Computed values

Calculations on tetragonal BiHoPt (No. 131) with SevenNet-l3i5 (machine-learned potential) yield a volume of the unit cell of 158.4 Å³, a number of formula units Z of 2 and a volume per atom of 26.39 Å³. Calculations on monoclinic ordered In0.5Ga0.5S0.25Te0.25Se0.5 (No. 6) with rVV10 yield a unit cell volume (8 atoms) of 231.8 Å³. Calculations on C11b Ge2Mo with DFT (PBE) yield a unit cell volume of 92.12 Å³ and a number of formula units Z of 2. Calculations on θ-Al2Cu (No. 140) with DFT (PBEsol) yield a unit cell volume of 173.7 Å³ and a number of atoms in the cell of 12. Calculations on rhombohedral MgSe (No. 160) with SevenNet-l3i5 (machine-learned potential) yield a conventional cell volume (hexagonal axes) of 810.4 Å³ and a number of atoms in the cell of 30. Calculations on orthorhombic C2CoNd (No. 38) with r2SCAN meta-GGA yield a volume of the unit cell (Z = 2) of 103.8 Å³. Calculations on ZnSn2PbO4 (I4mm) with DFT (PBE) yield a unit cell volume of 290.8 Å³ and a number of formula units Z of 2. Calculations on trigonal AlInO6Si2 (No. 149) with rev-vdW-DF2 yield a unit cell volume of 129.3 Å³ and a number of formula units Z of 1. Calculations on orthorhombic NiPdSr (No. 74) with HSE06 hybrid DFT yield a cell volume V (Z = 4) of 223.3 Å³. Calculations on tetragonal AuCu2Zn (No. 139) with r²SCAN+rVV10+SOC yield a conventional cell volume of 106.5 Å³ and a number of atoms in the cell of 8. Calculations on CuGa2Si2N5 (Pna21) with r2SCAN meta-GGA yield a volume of the conventional unit cell (40 atoms) of 415.6 Å³. With r2SCAN meta-GGA, we obtain for CaY2V2Si3O12 (I41/acd) a volume of the conventional unit cell of 1790 Å³ and a number of atoms in the cell of 160. Calculations on 3C-CSi with r²SCAN+SOC yield a volume of the unit cell of 82.61 Å³ and a number of formula units Z of 4. Calculations on tetragonal AsGa2LiS2 (No. 119) with r2SCAN meta-GGA yield a conventional cell volume (Z = 2) of 250.7 Å³. With WC, we obtain for rhombohedral KN3 (No. 166) a unit cell volume (hexagonal axes, Z = 3) of 245.5 Å³ and a volume per atom of 20.46 Å³. With r²SCAN+U, we obtain for tetragonal AuF6NiRb2 (No. 123) a unit cell volume (Z = 1) of 158.6 Å³ and a volume per atom of 15.86 Å³.